Computed values

We ran r²SCAN+rVV10 on Sb₄TeSe₅ in Cm, #8 and found that its conventional cell volume is 577.6 Å³, its number of formula units Z is 2 and its volume per atom is 28.88 Å³.
When HgMnF₂ in C2/m, #12 is calculated with DFT-PBEsol, the conventional cell volume (Z = 2) is 149.6 Å³.
We ran DFT (r2SCAN) on Ni5Au in P4/mmm and found that its conventional cell volume is 70.80 Å³, its number of formula units Z is 1 and its volume per atom is 11.80 Å³.
We ran DFT-PBE on MgCu₂O₂ in P-3m1, #164 and found that its conventional cell volume (Z = 1) is 52.05 Å³.
We ran r²SCAN+rVV10 on Sn3O4F4 in P21/c and found that its conventional cell volume is 275.7 Å³ and its number of formula units Z is 2.
We ran vdW-DF-cx on K2NiF4-type C2S and found that its conventional cell volume (Z = 2) is 150.1 Å³.
We ran DFT (r2SCAN) on Sn₂Pd in Fm-3m, #225 and found that its conventional cell volume (12 atoms) is 272.2 Å³ and its volume per atom is 22.68 Å³.
When AlBAsSb in Pmm2, #25 is calculated with SCAN, the conventional cell volume is 82.78 Å³ and the number of atoms in the cell is 4.
We ran PBE0 on A15 GaMo₃ and found that its conventional cell volume is 118.8 Å³ and its number of atoms in the cell is 8.
We ran DFT-PBEsol on IrCoSc₈ in P-1, #2 and found that its conventional cell volume is 204.3 Å³, its number of atoms in the cell is 10 and its volume per atom is 20.43 Å³.
When BaSrPI in R3m is calculated with DFT-PBEsol, the conventional cell volume (hexagonal axes, Z = 3) is 431.4 Å³.
When δ-vanadium(V) oxide in C2/c, #15 is calculated with BLYP, the conventional cell volume is 306.2 Å³ and the number of atoms in the cell is 28.
When GaCuTeS in Cc, #9 is calculated with DFT (r2SCAN), the conventional cell volume is 361.8 Å³, the number of formula units Z is 4 and the volume per atom is 22.61 Å³.
We ran PET-OMat-S (machine-learned potential) on Ni₂ScSi₃ in I4/mmm, #139 and found that its conventional cell volume (24 atoms) is 341.5 Å³ and its volume per atom is 14.23 Å³.
When orthoenstatite-type magnesium metagermanate is calculated with hybrid DFT (HSE06), the conventional cell volume is 906.4 Å³, the number of atoms in the cell is 80 and the volume per atom is 11.33 Å³.
We ran PET-MAD-S 1.6 (machine-learned potential) on PbCu₅ in C2/m, #12 and found that its conventional cell volume (12 atoms) is 170.9 Å³ and its volume per atom is 14.24 Å³.
We ran SevenNet-0 (machine-learned potential) on L10 NiPt in P4/mmm, #123 and found that its conventional cell volume (Z = 1) is 26.77 Å³ and its volume per atom is 13.38 Å³.
We ran HISS on Ni₄EuSb₂ in R-3m, #166 and found that its conventional cell volume (hexagonal axes, Z = 3) is 370.0 Å³.
We ran DFT (LDA) on MoNbSiGe₃ in Amm2, #38 and found that its conventional cell volume is 176.5 Å³ and its number of formula units Z is 2.
We ran DFT (LDA) on hcp aluminum and found that its conventional cell volume (2 atoms) is 31.83 Å³ and its volume per atom is 15.92 Å³.
When Be₆P₃N in I-4m2, #119 is calculated with DFT (r2SCAN), the conventional cell volume (Z = 4) is 486.8 Å³.
When antimony sulfobromide (SbSBr) in Pnma, #62 is calculated with PET-MAD-S 1.6+D3(BJ) (machine-learned potential), the conventional cell volume is 322.7 Å³ and the number of formula units Z is 4.
When cubic double perovskite barium zinc tungstate is calculated with DFT-PBEsol, the conventional cell volume is 527.6 Å³ and the number of formula units Z is 4.
When ScZnN in Pmma, #51 is calculated with DFT (r2SCAN), the conventional cell volume is 957.8 Å³ and the number of formula units Z is 26.